DFT results

Crystal	Symmetry	Case	Method	Remark	Result
Cu2HgSiS4	I-42m	-	r²SCAN	-	elastic compliance sum S$_{11}$ + S$_{12}$ at 0 K 11.1 1/TPa; compliance coefficient S13 (0 K) -7.35 1/TPa; compliance coefficient S33 (0 K) 19.9 1/TPa
CuZn(110) deposited on zirconia(101) (tetragonal zirconia structure)	-	-	r2SCAN+rVV10	this method failed a lab check: a work of adhesion's change between two substrates	W$_{sep}$ 0.74 J/m2; W$_{adh}$ (upper limit 2 × metal surface energy) 0.74 J/m2; equilibrium contact angle 123 degrees
Rh$_{4}$TcO$_{8}$	R$\bar{3}$m	-	r²SCAN	-	calculated electronic band gap 0.00 eV
ordered Sn$_{0.125}$Ge$_{0.6875}$Si$_{0.1875}$	Pm	-	GFN1-xTB (tight binding)	-	B$_{0}$ 69 GPa
MnFe(BO$_{3}$)$_{2}$	P$\bar{1}$	-	r2SCAN + spin-orbit coupling	-	magnetocrystalline anisotropy coefficient 1.19 MJ/m³; magnetocrystalline energy 0.34 meV per magnetic atom; spin magnetization μ₀M 0.13 T
ScAsO$_{3}$	R3m	-	TM	-	harmonic mean of the directional hole effective masses 1.845 m_e
zinc blende HgSe	-	-	r2SCAN+rVV10	-	imaginary part of the interband dielectric function at 0.5 eV 4.9; imaginary part of the interband dielectric function at 0.75 eV 4.5; imaginary part of the interband dielectric function at 1 eV 4.5; imaginary part of the interband dielectric function at 1.25 eV 4.5; imaginary part of the interband dielectric function at 1.5 eV 4.7; imaginary part of the interband dielectric function at 2 eV 6.1
CeIrSi	P2$_{1}$3	-	r²SCAN	-	number of electrons in occupied 3p states per Si atom 2.8; DOS-weighted average of E − E$_{F}$ over occupied Si 3p states -3.28 eV
Sr2BiNbO6	P4mm	-	r²SCAN	-	average Bader charge of Sr 1.65 e; average Bader charge of Bi 1.92 e; average Bader charge of Nb 2.75 e; average Bader charge of O -1.33 e
Cs$_{2}$H$_{2}$P$_{2}$O$_{7}$	C2/c	-	r²SCAN	-	V$_{zz}$ at the Cs nucleus 4.32 ×10²¹ V/m²; asymmetry parameter η of the Cs EFG tensor 0.44; abs(C$_{Q}$) for Cs 0.358 MHz; Cs NQR frequency ν$_{NQR}$ (highest line) 0.075 MHz; V$_{zz}$ at the H nucleus 2.05 ×10²¹ V/m²; asymmetry parameter η of the H EFG tensor 0.17
N	P6$_{3}$/mmc	+3% uniaxial deformation along [11$\bar{2}$0]	LDA	-	softest optical mode frequency at q = 0 (negative if unstable) -61.82 cm^-1
Cr$_{3}$GeN	Cmcm	-	r²SCAN	-	number of electrons in occupied 2p states per N atom 4.2; DOS-weighted average of E − E$_{F}$ over occupied N 2p states -5.70 eV